{"formula": "MgS", "sg": "P42/mnm", "case": "-1% biaxial strain in the (110) plane", "xc": "DFT-r2SCAN", "unit-cell parameter a [angstrom]": 6.810, "length of lattice vector c [angstrom]": 4.019, "density [g/cm³]": 2.009, "mean NN distance [angstrom]": 2.416, "shortest S–neighbor distance in the first coordination shell [angstrom]": 2.411, "first-shell S bond distance (max.) [angstrom]": 2.459, "experiment": "unstrained MgS (cubic, Fm-3m): density = 2.68 g/cm³ (theoretical density)"}